Calculated properties

Compound  Symmetry  Theory  Result
PuZn2P2  P-3m1  DFT-r2SCAN  unit cell volume (5 atoms) 94.05 Å³; volume per atom 18.81 Å³
ordered In2As0.5P0.5Bi  I-4  LAK  unit cell volume (16 atoms) 550.8 Å³